DFT results

Calculations on GaMn6Si3Sn2 (Cmmm) with DFT-PBEsol yield a volume of the unit cell (24 atoms) of 309.2 Å³ and a volume per atom of 12.88 Å³.